Computed values

When Er on GaP(110) is calculated with r2SCAN with HSE06 band edges (remark: this method failed a lab check: a barrier's change between two contacts on one III–V crystal; this method failed a lab check: a barrier's change between two nitrides or other such compounds on Si or Ge; 4f levels left out), the barrier height ΦBn is 1.00 eV and the barrier height ΦBp is 1.23 eV.

When CaEuCdSb2 (Cmc21) is calculated with r2SCAN+rVV10, the volume per atom is 30.6 Å³ per atom.

When Co2MnSi(211) deposited on Ru5Si3(100) is calculated with r2SCAN+rVV10, the interfacial work of separation is 4.98 J m-2, the shortest nearest-neighbour distance across the interface is 2.25 Å and the Φ(film) − Φ(substrate) is -0.289 eV.

We ran r²SCAN on Sc6O2N (R-3) and found that its number of 3d electrons per scandium atom in filled states is 1.7, its centre of gravity of the occupied Sc 3d states with respect to the Fermi energy is -1.77 eV, its number of 2p electrons per oxygen atom in filled states is 5.0, its centre of gravity of the occupied O 2p states with respect to the Fermi energy is -6.35 eV, its number of 2p electrons per nitrogen atom in filled states is 4.2 and its centre of gravity of the occupied N 2p states with respect to the Fermi energy is -4.14 eV.

When Li2ZrN2 (P-3m1) is calculated with r²SCAN, the heat capacity per unit mass at constant volume and 298 K is 0.666 J g⁻¹ K⁻¹.

When MnPd3O6 (Cmmm) is calculated with r²SCAN, the D(E) averaged from about 0.4 eV below to about 0.4 eV above EF is 0.338 states/eV per atom, the electron spin polarization in an energy window around EF is -4.46 %, the maximum phonon frequency at Γ (simulation cell) is 710.1 cm⁻¹ and the largest local spin magnetic moment μ_spin is 4.074 μB.

We ran SevenNet-l3i5 (machine-learned potential) on Sc3TiBi2P2 (P3m1) and found that its volume per atom is 21.8 Å³ per atom.

When Nb3Ni20B6 (Fm-3m) is calculated with r²SCAN, the imaginary dielectric function ε2 (interband only) at 3 eV is 18 and the imaginary dielectric function ε2 (interband only) at 5 eV is 8.7.

When C16H18NPS2 (P-1) is calculated with r2SCAN+rVV10, the energy spacing of the two uppermost valence bands is 0.00 eV.

When NaInUCl6 (P-31c) is calculated with r2SCAN+U, the saturation magnetisation μ_0M_s is 0.080 T.

We ran r2SCAN and HSE06 on NaGdTiO4 (P4/nmm) and found that its electronic part of the relative permittivity (εel) is 3.92, its vibrational part of the static dielectric constant is 27.4, its optical refractive index is 1.98, its birefringence is 0.066, its optical reflectivity at photon energies below Eg is 0.108 and its high-frequency polarizability α∞ is 10.3 Å³ per formula unit.

We ran r2SCAN+rVV10 on glassy Zr0.55Ti0.25Hf0.2O2 (remark: a learned potential made the glass) and found that its volumetric mass density is 5.96 g/cm3.